Computed values

Zn3CdSb4P4 (space group No. 1) by HSE06 (remark: doubtful: it includes the strain energy of another functional's geometry) => ΔH_mix relative to CdSbP (C2) and ZnSbP (C2) 8.670 meV/atom